Computed values

Crystal	Space group	Functional	Reflectance (450 nm) [%]	Reflectance (550 nm) [%]	Reflectance (633 nm) [%]	Reflectance (650 nm) [%]
Sc2PtCu2AuAl2	P-4m2, tetragonal	r2SCAN	34	48	62	64
Mg2In6Ga	C2/m, monoclinic	r2SCAN	90	90	90	90